At the r2SCAN+rVV10 level, F3I (Pnma) shows a cell volume (16 atoms) of 275.0 Å³. According to HSE06 hybrid DFT, Mg2SnO4 (magnesium tin oxide) (C2/m) has a cell volume (14 atoms) of 163.4 Å³ and a volume per atom of 11.67 Å³. According to r2SCAN meta-GGA, P2SeS4 (C2) has a cell volume (14 atoms) of 363.4 Å³. According to r2SCAN meta-GGA, hexagonal close-packed Ru has a cell volume (2 atoms) of 27.09 Å³ and a volume per atom of 13.55 Å³. At the DFT-LDA level, Ga4S2SeTe (Pm) shows a cell volume (8 atoms) of 196.6 Å³. At the DFT-LDA level, tetragonal NaNbO3 (P4/mbm) shows a cell volume of 115.6 Å³ and a number of formula units Z of 2. At the r2SCAN meta-GGA level, GdAl3C3 (gadolinium aluminum carbide) (P63/mmc) shows a cell volume of 177.5 Å³ and a number of atoms in the cell of 14. According to PET-MAD-S 1.6 (machine-learned potential), Li6MgF8 (Fm-3m) has a cell volume of 537.5 Å³ and a number of formula units Z of 4. At the HSE06 hybrid DFT level, BaSrMgLaTe4 (P2/m) shows a cell volume of 277.8 Å³ and a number of formula units Z of 1. According to DFT (PBEsol), AsHg2Sb3Sn2 (Fmm2) has a cell volume of 1049 Å³ and a number of atoms in the cell of 32. According to MS2, CsNbS2 (P-6m2) has a cell volume (Z = 1) of 89.81 Å³. At the DFT (PBE) level, In3YAl2N6 (indium yttrium aluminum nitride) (Cm) shows a cell volume (24 atoms) of 347.3 Å³. At the r2SCAN+rVV10 level, WTe2 (tungsten telluride) (Cmce) shows a cell volume of 311.5 Å³ and a number of formula units Z of 4. According to r2SCAN meta-GGA, Rb2AsAgCl6 (Fm-3m) has a cell volume (40 atoms) of 1097 Å³. At the MACE-MPA-0 (machine-learned potential) level, NdPt (Cmcm) shows a cell volume (8 atoms) of 195.8 Å³. At the r2SCAN meta-GGA level, intermetallic Sc5MgAl4 (P4/mmm) shows a cell volume of 199.1 Å³ and a number of formula units Z of 1. According to r2SCAN meta-GGA, Sc3Zn2Al2 (C2/m) has a cell volume (Z = 2) of 255.5 Å³. According to r2SCAN+U, Ba3Fe2TcO9 (barium iron technetium oxide) (P-3m1) has a cell volume (15 atoms) of 196.1 Å³ and a volume per atom of 13.07 Å³. At the MACE-MPA-0+D3(BJ) (machine-learned potential) level, ilmenite-type O3SnZn (R-3) shows a cell volume (hexagonal axes) of 349.6 Å³, a number of formula units Z of 6 and a volume per atom of 11.65 Å³. At the DFT (PBE) level, HfZr2O6 (hafnium zirconium oxide) (Immm) shows a cell volume (Z = 2) of 200.1 Å³ and a volume per atom of 11.12 Å³. At the vdW-DF-cx level, PtSi2 (platinum silicide) (Fm-3m) shows a cell volume of 196.2 Å³, a number of atoms in the cell of 12 and a volume per atom of 16.35 Å³. At the r2SCAN meta-GGA level, Zr4ZnO2 (zirconium zinc oxide) (Cmcm) shows a cell volume of 432.6 Å³ and a number of atoms in the cell of 28. At the DFT (PBEsol) level, LuNi2Ge2 (lutetium nickel germanide) (Fmmm) shows a cell volume (Z = 4) of 303.8 Å³. According to DFT-LDA, P2PbSi (P3m1) has a cell volume of 101.0 Å³, a number of formula units Z of 1 and a volume per atom of 25.24 Å³.